{"formula": "Ta2Co", "sg": "I4/mcm", "xc": "DFT-PBE", "unit cell volume (12 atoms) [Å³]": 186.7}